Within revPBE, C14 Mn₂Sc is found to have a ΔHf of -0.1 eV atom⁻¹. Within HSE06, Ti₄NO [I4₁md] (remark: doubtful: it includes the strain energy of another functional's geometry) is found to have a ΔHf of -1.6 eV atom⁻¹. Y₄Ba₃O₉ [R32] was studied in r2SCAN, where its ΔHf equals -3.5 eV atom⁻¹. Within PBEsol, Mg2Cd2ZnSe5 [Imm2] is found to have a ΔHf of -0.8 eV atom⁻¹.